| compound | symmetry | functional | remark | result |
|---|---|---|---|---|
| Ag4Te4W | No. 215 | r²SCAN+rVV10 | - | magnetic moment 2.00 μB per formula unit |
| CeFe2H6 | No. 65 | r2SCAN | the magnetic order is undecided | magnetic moment 5.73 μB/formula unit |